compound & symmetry & theory & result \\
\hline
MoF5 & C2/m & rev-vdW-DF2 & unit cell volume (48 atoms) 706.1 Å³; volume per atom 14.71 Å³ \\
AgRuZn$_{2}$ & P4/mmm & GGA-PBEsol & unit cell volume (Z = 1) 55.71 Å³; volume per atom 13.93 Å³ \\